DFT results

Al<sub>7</sub>BN<sub>8</sub> in No. 8, C at an interstitial site (C<sub>i</sub>) by r2SCAN with HSE06 band edges -> E<sub>ZPL</sub> (hole capture, initial charge 0) 2.59 eV, mean energy of the phonons coupled to hole capture by a centre of charge 0 100 meV, classical NMP hole-capture barrier (initial charge state 0) 0.51 eV, PL band maximum ħω_max for radiative capture of a VBM hole in charge state 0 1.49 eV
V<sub>2</sub>WO<sub>8</sub> (vanadium tungsten oxide) in No. 8, substitutional Si on the vanadium site (Si<sub>V</sub>), site 2a at 0.38 0 0.21 by r2SCAN with HSE06 band edges (remark: further charges may be stable) -> E<sub>ZPL</sub> (hole capture, initial charge -1) 1.57 eV, classical NMP hole-capture barrier (initial charge state -1) 0.12 eV